Simulation summary

crystal  space group  method  remark  result
MgGeSb2  R-3m  PET-OMat-S (machine-learned potential)  -  conventional cell volume (hexagonal axes, Z = 3) 305.6 Å³
Ta2NbCo9 intermetallic  R-3m  MACE-MPA-0 (machine-learned potential)  -  cell volume (hexagonal axes, 36 atoms) 438.5 Å³
strontium nickel antimonide (SrNi5Sb3)  Cmcm  r2SCAN meta-GGA  -  unit cell volume 639.4 Å³; number of atoms in the cell 36
CuSbS2  R-3m  DFT (PBE)  -  unit-cell volume (hexagonal axes, 12 atoms) 229.5 Å³
sodium thallium osmium oxide (Na3Tl3OsO8)  C2/m  r2SCAN meta-GGA  -  volume of the unit cell (Z = 4) 868.8 Å³
Sc(OH)2Br  C2/m  r2SCAN+rVV10  -  conventional cell volume (24 atoms) 347.5 Å³; volume per atom 14.48 Å³
Al5P2AsSb2  R3m  DFT-LDA  -  unit cell volume (hexagonal axes) 709.3 Å³; number of formula units Z 3
SrAgSn3 intermetallic  I4mm  HSE06 hybrid DFT  -  conventional cell volume (Z = 2) 282.8 Å³
GaB2N2As  P3m1  DFT-LDA  -  cell volume (6 atoms) 61.03 Å³; volume per atom 10.17 Å³
Zr3HfSe4H8  R3m  PET-OMAD-S (machine-learned potential)  -  volume of the conventional unit cell (hexagonal axes, 48 atoms) 566.2 Å³
beryllium copper chloride (BeCu2Cl4)  I-42m  r2SCAN+rVV10  -  cell volume V 272.5 Å³; number of formula units Z 2
CuBaBSe3  C2/m  DFT (PBEsol)  -  conventional cell volume 561.9 Å³; number of formula units Z 4
strontium indium phosphide (Sr4In2P)  I4_1/amd  DFT (PBEsol)  -  unit cell volume 1012 Å³; number of atoms in the cell 28
gallium aluminum sulfide (GaAlS3)  Cmc2_1  r2SCAN+rVV10  -  unit cell volume (20 atoms) 391.2 Å³
RaSrMg2S4  Cm  r2SCAN+rVV10  -  cell volume V 408.5 Å³; number of formula units Z 2
half-Heusler SnPtTi  F-43m  r2SCAN+rVV10  -  cell volume 234.7 Å³; number of atoms in the cell 12; volume per atom 19.56 Å³
Na5BaHg2 intermetallic  P4/mmm  r2SCAN+rVV10  -  unit cell volume (Z = 1) 257.4 Å³
mercury lead sulfide (HgPbS2)  P-4m2  DFT-LDA  -  unit-cell volume 117.5 Å³; number of formula units Z 1
Zn2SCl2  P-3m1  rVV10  -  unit cell volume (Z = 1) 99.01 Å³
RbBrF  Fmmm  r2SCAN meta-GGA  -  cell volume 640.7 Å³; number of atoms in the cell 24
Fe(SO4)F  C2/c  r2SCAN+U  -  unit cell volume (Z = 4) 332.1 Å³
K2NiC25NPF10  P1  r2SCAN+rVV10  -  volume of the unit cell 510.0 Å³; number of atoms in the cell 40
cesium calcium hydride (Cs2CaH4)  I4/mmm  r2SCAN meta-GGA  -  unit-cell volume 327.1 Å³; number of formula units Z 2
lithium lutetium bismuth telluride (Li2LuBiTe4)  P2/m  r2SCAN meta-GGA  -  unit cell volume (8 atoms) 232.2 Å³
PbSnBi2 intermetallic  I-42d  r2SCAN meta-GGA  -  unit cell volume (16 atoms) 699.0 Å³
MgYAuGa intermetallic  F-43m  HSE06 hybrid DFT  -  unit cell volume 327.9 Å³; number of formula units Z 4
MnIr4Zn2Sn  P4/mmm  r2SCAN meta-GGA  -  volume of the unit cell (Z = 1) 115.6 Å³; volume per atom 14.45 Å³
Al2SeO6  P4_2/mnm  HSE06 hybrid DFT  -  unit cell volume 158.6 Å³; number of formula units Z 2
Fe2OSe  R-3m  DFT (PBEsol)  not the ground state  conventional cell volume (hexagonal axes) 147.6 Å³; number of formula units Z 3
Ag2TeS3  Cc  r2SCAN+rVV10  -  unit cell volume 542.2 Å³; number of formula units Z 4
LuAuSn  F-43m  DFT (PBE)  -  cell volume 295.3 Å³; number of atoms in the cell 12; volume per atom 24.61 Å³
calcium iridium manganese silicide (CaIrMnSi2)  I-4m2  optB88-vdW  -  volume of the conventional unit cell 165.7 Å³; number of formula units Z 2; volume per atom 16.57 Å³